Calculated properties

## SSeTa (P3m1)
r²SCAN+rVV10 results
free-carrier plasma frequency: 4.54 eV
root-mean-square Fermi velocity: 5.58 ×10⁵ m/s
resistivity–mean free path product (ρλ): 14.1 ×10⁻¹⁶ Ω m²
minimum plasma frequency: 1.95 eV
plasma frequency along the direction where it is highest: 5.39 eV
resistivity scaling figure of merit ρλ for the best axis: 10.1 ×10⁻¹⁶ Ω m²

## AlHf2N MAX phase
r²SCAN+rVV10 results
bulk modulus K: 169 GPa

## Nb2Pd (P4/nmm), on the lattice of V2Pd
r2SCAN results
mean distance to the closest neighbouring atom: 2.580 Å
⟨d⟩ from the Nb site to its 8 NNs: 2.632 Å

## C2La2Mn (C2/m)
r2SCAN results
product of resistivity and electron mean free path along the least favourable axis: 131 ×10⁻¹⁶ Ω m²